First-principles data

Ca2CrWO6 (P-1) by r2SCAN+U => electron mass 20° off the [1−1−1] direction 0.56 m_0, electron effective mass at 20° from the a axis 0.62 m_0, conduction-band effective mass 26° off the ac-plane normal 27 m_0